francium copper manganese sulfide Fr2CuMnS4 (space group Fddd) by r2SCAN+rVV10 → magnetic moment per atom 0.25 μB per atom
Cd4Ta2O9 (space group P-3c1) by r2SCAN → magnetic moment per atom 0.00 μB per atom
FeAcPoO6 (space group P-31c) by r2SCAN+U → magnetic moment per atom 0.00 μB per atom
Ca4GdO(BO3)3 (space group Cm) by HSE06 (remark: in its own antiferromagnetic order) → magnetic moment per atom 0.00 μB per atom
T′-CuNd2O4 by revPBE (remark: 4f moments left out) → magnetic moment per atom 0.00 μB per atom
yttrium titanium germanide YTiGe (space group I4/mmm), (1 0 0) surface plane, 4.0 Å film by HSE12 → magnetic moment per atom 0.67 μB per atom
PuSbOSe2 (space group P4/nmm) by r2SCAN+rVV10 → magnetic moment per atom 0.97 μB per atom
dysprosium nickel gallium selenide Dy3NiGaSe7 (space group P6_3) by r2SCAN (remark: 4f moments left out) → magnetic moment per atom 0.00 μB per atom
Y3CoGa3Sn2 (space group P-62m) by r2SCAN → magnetic moment per atom 0.07 μB per atom
strontium bismuth nitride Sr5Bi3N (space group I4/mcm) by r2SCAN+rVV10 → magnetic moment per atom 0.00 μB per atom
intermetallic FePt3Cu2 (space group P4/mmm) by WC → magnetic moment per atom 0.66 μB per atom
VNi2O4F (space group P2_1/c) by r2SCAN+U → magnetic moment per atom 0.00 μB per atom
FeAlO5P (space group P2_1/c) by r2SCAN+U → magnetic moment per atom 0.00 μB per atom
cobalt palladium germanide CoPdGe2 (space group P2_1/m) by r2SCAN → magnetic moment per atom 0.00 μB per atom
cesium lithium iron bromide CsLiFe2Br8 (space group C2/m) by r2SCAN+U+rVV10 → magnetic moment per atom 0.00 μB per atom
MnP-type NiSi (space group Pnma) by PBEsol → magnetic moment per atom 0.00 μB per atom
Cr2PdTe6 (space group P-31m), at 2 GPa by r2SCAN → magnetic moment per atom 0.58 μB per atom
rubidium silver hafnium telluride RbAgHfTe3 (space group P2_1/m) by r2SCAN → magnetic moment per atom 0.00 μB per atom
intermetallic CrFe2Ru (space group P4/mmm) by r2SCAN → magnetic moment per atom 0.81 μB per atom
CsK2NpCl6 (space group P21/c) by r2SCAN+U → magnetic moment per atom 0.40 μB per atom
ZnSbSe (space group R3m) by r2SCAN+D4 → magnetic moment per atom 0.00 μB per atom
MnP4O12 (space group P2_1) by r2SCAN+U → magnetic moment per atom 0.18 μB per atom
intermetallic WRu7 (space group P-6m2) by r2SCAN → magnetic moment per atom 0.00 μB per atom
green phase CuTm2BaO5 by r2SCAN+D3 (remark: in its own antiferromagnetic order; 4f moments left out) → magnetic moment per atom 0.00 μB per atom